Calculated properties

Compound	Symmetry	Method	Energy above hull [meV/atom]	Cohesive energy [eV/atom]	States at Fermi level [per eV per atom]	Unenhanced Sommerfeld coefficient [mJ/(mol K²)]	Density [g/cm³]
CsPdSe	C2/m, #12	r2SCAN+rVV10	56	3.48	0.24	1.71	5.65